DFT results

Q: What does r²SCAN give for NiPt6Ag (space group P4/mmm, no. 123)?
A: The principal EFG component V_zz at the Ni site is 6.92 ×10²¹ V/m², the (V_xx − V_yy)/V_zz at the Ni site is 0.00, the magnitude of e²qQ/h at the Ni site is 27.1 MHz, the highest ν_NQR(Ni) is 13.5 MHz, the principal EFG component V_zz at the Ag site is 0.86 ×10²¹ V/m² and the (V_xx − V_yy)/V_zz at the Ag site is 0.00.

Task: estimate the r²SCAN result for Hf2Ni2GaSb (space group I-42d, no. 122).
Answer: principal EFG component V_zz at the Hf site 5.44 ×10²¹ V/m², (V_xx − V_yy)/V_zz at the Hf site 0.81, magnitude of e²qQ/h at the Hf site 443 MHz, highest ν_NQR(Hf) 88.3 MHz, principal EFG component V_zz at the Ni site -3.06 ×10²¹ V/m² and (V_xx − V_yy)/V_zz at the Ni site 0.98

Task: estimate the r2SCAN+rVV10 result for CsHgBr3 (space group Pm-3m, no. 221).
Answer: principal EFG component V_zz at the Cs site 0.00 ×10²¹ V/m², principal EFG component V_zz at the Hg site 0.00 ×10²¹ V/m², principal EFG component V_zz at the Br site 37.4 ×10²¹ V/m², (V_xx − V_yy)/V_zz at the Br site 0.00, magnitude of e²qQ/h at the Br site 279 MHz and highest ν_NQR(Br) 140 MHz

Task: estimate the r²SCAN result for Nb4AlC2As (space group P-6m2, no. 187).
Answer: principal EFG component V_zz at the As site -4.95 ×10²¹ V/m², (V_xx − V_yy)/V_zz at the As site 0.00, magnitude of e²qQ/h at the As site 37.2 MHz and highest ν_NQR(As) 18.6 MHz

Q: What does r²SCAN give for MgAg2Sb (space group I4/mmm, no. 139)?
A: The principal EFG component V_zz at the Mg site is -0.24 ×10²¹ V/m², the (V_xx − V_yy)/V_zz at the Mg site is 0.00, the magnitude of e²qQ/h at the Mg site is 1.18 MHz, the highest ν_NQR(Mg) is 0.353 MHz, the principal EFG component V_zz at the Ag site is 1.17 ×10²¹ V/m² and the (V_xx − V_yy)/V_zz at the Ag site is 0.00.

Q: What does r2SCAN+U+rVV10 give for FeOCl (iron(III) oxychloride) (space group Pmmn, no. 59)?
A: The principal EFG component V_zz at the Fe site is -4.63 ×10²¹ V/m², the (V_xx − V_yy)/V_zz at the Fe site is 0.36, the principal EFG component V_zz at the O site is 2.27 ×10²¹ V/m², the (V_xx − V_yy)/V_zz at the O site is 0.31, the magnitude of e²qQ/h at the O site is 1.41 MHz and the highest ν_NQR(O) is 0.414 MHz.

Q: What does r²SCAN give for La2AgZn4Si3 (space group P-4m2, no. 115)?
A: The principal EFG component V_zz at the La site is -6.09 ×10²¹ V/m², the (V_xx − V_yy)/V_zz at the La site is 0.72, the magnitude of e²qQ/h at the La site is 30.3 MHz, the highest ν_NQR(La) is 6.14 MHz, the principal EFG component V_zz at the Ag site is -7.88 ×10²¹ V/m² and the (V_xx − V_yy)/V_zz at the Ag site is 0.00.

Q: What does r²SCAN give for V6PtSi (space group Pm-3, no. 200)?
A: The principal EFG component V_zz at the V site is -1.62 ×10²¹ V/m², the (V_xx − V_yy)/V_zz at the V site is 0.71, the magnitude of e²qQ/h at the V site is 2.04 MHz, the highest ν_NQR(V) is 0.414 MHz, the principal EFG component V_zz at the Pt site is 0.00 ×10²¹ V/m² and the principal EFG component V_zz at the Si site is 0.00 ×10²¹ V/m².

Task: estimate the r2SCAN+rVV10 result for La2GaSb (space group Cmcm).
Answer: principal EFG component V_zz at the Ga site -6.25 ×10²¹ V/m², (V_xx − V_yy)/V_zz at the Ga site 0.37, magnitude of e²qQ/h at the Ga site 25.8 MHz, highest ν_NQR(Ga) 13.2 MHz, principal EFG component V_zz at the Sb site -0.36 ×10²¹ V/m² and (V_xx − V_yy)/V_zz at the Sb site 0.54

Q: What does r²SCAN give for Y3PbC (space group Pm-3m, no. 221)?
A: The principal EFG component V_zz at the Y site is -24.5 ×10²¹ V/m², the (V_xx − V_yy)/V_zz at the Y site is 0.00, the principal EFG component V_zz at the Pb site is 0.00 ×10²¹ V/m² and the principal EFG component V_zz at the C site is 0.00 ×10²¹ V/m².

Task: estimate the r²SCAN result for Sr5Ca2Sn3N2 (space group Cmmm, no. 65).
Answer: principal EFG component V_zz at the Ca site -6.24 ×10²¹ V/m², (V_xx − V_yy)/V_zz at the Ca site 0.30, magnitude of e²qQ/h at the Ca site 6.15 MHz, highest ν_NQR(Ca) 1.31 MHz, principal EFG component V_zz at the N site 0.69 ×10²¹ V/m² and (V_xx − V_yy)/V_zz at the N site 0.45

Task: estimate the r²SCAN result for Ti6IrSb (space group Pm-3, no. 200).
Answer: principal EFG component V_zz at the Ti site -4.73 ×10²¹ V/m², (V_xx − V_yy)/V_zz at the Ti site 0.10, magnitude of e²qQ/h at the Ti site 28.3 MHz, highest ν_NQR(Ti) 6.05 MHz, principal EFG component V_zz at the Sb site 0.18 ×10²¹ V/m² and (V_xx − V_yy)/V_zz at the Sb site 0.82

Q: What does r²SCAN give for phenakite (beryllium orthosilicate)?
A: The principal EFG component V_zz at the Si site is 0.81 ×10²¹ V/m² and the (V_xx − V_yy)/V_zz at the Si site is 0.42.

Task: estimate the r²SCAN result for La2Pt2Al (space group C2/c, no. 15).
Answer: principal EFG component V_zz at the La site 10.3 ×10²¹ V/m², (V_xx − V_yy)/V_zz at the La site 0.98, magnitude of e²qQ/h at the La site 51.3 MHz, highest ν_NQR(La) 9.86 MHz, principal EFG component V_zz at the Al site -0.91 ×10²¹ V/m² and (V_xx − V_yy)/V_zz at the Al site 0.14

Q: What does r2SCAN+U give for Ba3Cr2ZrO9 (space group C2, no. 5)?
A: The principal EFG component V_zz at the Cr site is -4.95 ×10²¹ V/m², the (V_xx − V_yy)/V_zz at the Cr site is 0.63, the magnitude of e²qQ/h at the Cr site is 18.0 MHz, the highest ν_NQR(Cr) is 9.56 MHz, the principal EFG component V_zz at the Zr site is 1.94 ×10²¹ V/m² and the (V_xx − V_yy)/V_zz at the Zr site is 0.35.

Task: estimate the r2SCAN+rVV10 result for K2SnS4 (space group C2/m, no. 12).
Answer: principal EFG component V_zz at the Sn site -16.6 ×10²¹ V/m² and (V_xx − V_yy)/V_zz at the Sn site 0.35

Task: estimate the r²SCAN result for K2UZrS4 (space group P2/m, no. 10).
Answer: principal EFG component V_zz at the Zr site -1.74 ×10²¹ V/m², (V_xx − V_yy)/V_zz at the Zr site 0.79, magnitude of e²qQ/h at the Zr site 7.39 MHz and highest ν_NQR(Zr) 2.02 MHz

Task: estimate the r2SCAN+U result for K2FeF5·H2O (space group C2/c, no. 15).
Answer: principal EFG component V_zz at the K site -1.42 ×10²¹ V/m², (V_xx − V_yy)/V_zz at the K site 0.73, magnitude of e²qQ/h at the K site 2.07 MHz, highest ν_NQR(K) 1.12 MHz, principal EFG component V_zz at the Fe site -2.44 ×10²¹ V/m² and (V_xx − V_yy)/V_zz at the Fe site 0.40

Q: What does r2SCAN+rVV10 give for NaYP2Se6 (space group P-1)?
A: The principal EFG component V_zz at the Na site is 0.74 ×10²¹ V/m², the (V_xx − V_yy)/V_zz at the Na site is 0.62, the magnitude of e²qQ/h at the Na site is 1.86 MHz, the highest ν_NQR(Na) is 0.988 MHz, the principal EFG component V_zz at the Y site is -3.75 ×10²¹ V/m² and the (V_xx − V_yy)/V_zz at the Y site is 0.69.

Task: estimate the r2SCAN+rVV10 result for La6Rh2IrTe3 (space group C2/m, no. 12).
Answer: principal EFG component V_zz at the Rh site -3.66 ×10²¹ V/m² and (V_xx − V_yy)/V_zz at the Rh site 0.02

Q: What does r²SCAN give for strontium sulfoapatite (Sr10(PO4)6S)?
A: The principal EFG component V_zz at the P site is 0.52 ×10²¹ V/m², the (V_xx − V_yy)/V_zz at the P site is 0.90, the principal EFG component V_zz at the S site is 5.08 ×10²¹ V/m², the (V_xx − V_yy)/V_zz at the S site is 0.00, the magnitude of e²qQ/h at the S site is 8.52 MHz and the highest ν_NQR(S) is 4.26 MHz.

Task: estimate the r2SCAN+rVV10 result for C2H6N4S (space group C2/c, no. 15).
Answer: principal EFG component V_zz at the S site 21.2 ×10²¹ V/m², (V_xx − V_yy)/V_zz at the S site 0.49, magnitude of e²qQ/h at the S site 35.5 MHz and highest ν_NQR(S) 18.4 MHz

Q: What does r²SCAN give for La2MgGaS5 (space group Cmc21, no. 36)?
A: The principal EFG component V_zz at the Mg site is 0.42 ×10²¹ V/m², the (V_xx − V_yy)/V_zz at the Mg site is 0.70, the magnitude of e²qQ/h at the Mg site is 2.03 MHz, the highest ν_NQR(Mg) is 0.563 MHz, the principal EFG component V_zz at the Ga site is 4.71 ×10²¹ V/m² and the (V_xx − V_yy)/V_zz at the Ga site is 0.55.

Q: What does r²SCAN give for VCoPd6 (space group P4/mmm, no. 123)?
A: The principal EFG component V_zz at the V site is 0.85 ×10²¹ V/m², the (V_xx − V_yy)/V_zz at the V site is 0.00, the magnitude of e²qQ/h at the V site is 1.06 MHz, the highest ν_NQR(V) is 0.228 MHz, the principal EFG component V_zz at the Co site is -4.72 ×10²¹ V/m² and the (V_xx − V_yy)/V_zz at the Co site is 0.00.

Q: What does r²SCAN give for CaAu5In (space group I-4m2)?
A: The principal EFG component V_zz at the Ca site is -0.01 ×10²¹ V/m², the principal EFG component V_zz at the In site is -6.65 ×10²¹ V/m², the (V_xx − V_yy)/V_zz at the In site is 0.00, the magnitude of e²qQ/h at the In site is 124 MHz and the highest ν_NQR(In) is 20.7 MHz.

Task: estimate the r²SCAN result for SmAgSi (space group P-62m, no. 189).
Answer: principal EFG component V_zz at the Ag site -1.54 ×10²¹ V/m² and (V_xx − V_yy)/V_zz at the Ag site 0.24

Q: What does r2SCAN+rVV10 give for HgBr (space group I4/mmm)?
A: The principal EFG component V_zz at the Br site is 26.4 ×10²¹ V/m², the (V_xx − V_yy)/V_zz at the Br site is 0.00, the magnitude of e²qQ/h at the Br site is 197 MHz and the highest ν_NQR(Br) is 98.4 MHz.

Task: estimate the r²SCAN result for LaAcH6 (space group R-3m, no. 166).
Answer: principal EFG component V_zz at the La site -0.45 ×10²¹ V/m², (V_xx − V_yy)/V_zz at the La site 0.00, magnitude of e²qQ/h at the La site 2.23 MHz, highest ν_NQR(La) 0.478 MHz, principal EFG component V_zz at the Ac site -1.23 ×10²¹ V/m² and (V_xx − V_yy)/V_zz at the Ac site 0.00

Q: What does r²SCAN give for YV6Sn2Ge4 (space group P6/mmm, no. 191)?
A: The principal EFG component V_zz at the Y site is -2.77 ×10²¹ V/m², the (V_xx − V_yy)/V_zz at the Y site is 0.00, the principal EFG component V_zz at the V site is 5.22 ×10²¹ V/m², the (V_xx − V_yy)/V_zz at the V site is 0.81, the magnitude of e²qQ/h at the V site is 6.56 MHz and the highest ν_NQR(V) is 1.31 MHz.

Q: What does r²SCAN give for La2MgHfO6 (space group P21/c)?
A: The principal EFG component V_zz at the La site is -12.6 ×10²¹ V/m², the (V_xx − V_yy)/V_zz at the La site is 0.15, the magnitude of e²qQ/h at the La site is 62.6 MHz, the highest ν_NQR(La) is 13.4 MHz, the principal EFG component V_zz at the Mg site is 0.159 ×10²¹ V/m² and the (V_xx − V_yy)/V_zz at the Mg site is 0.85.

Task: estimate the r2SCAN+rVV10 result for K2SiS3 (potassium metathiosilicate) (space group P-1, no. 2).
Answer: principal EFG component V_zz at the Si site -3.58 ×10²¹ V/m² and (V_xx − V_yy)/V_zz at the Si site 0.76

Task: estimate the r2SCAN+rVV10 result for BaNiIn (space group P21/m, no. 11).
Answer: principal EFG component V_zz at the Ba site -2.80 ×10²¹ V/m², (V_xx − V_yy)/V_zz at the Ba site 0.61, magnitude of e²qQ/h at the Ba site 16.0 MHz, highest ν_NQR(Ba) 8.48 MHz, principal EFG component V_zz at the Ni site 4.19 ×10²¹ V/m² and (V_xx − V_yy)/V_zz at the Ni site 0.34